Calculations on RbIn2TlSe4 [P-6m2] (+2% biaxial strain in the (10-10) plane, other dimensions held) with DFT-r2SCAN yield a lowest optical phonon at the zone centre (negative if imaginary) of 28.91 cm⁻¹, a mean electronic relative permittivity of 7.558 and a long-wavelength refractive index (mean over directions) of 2.749.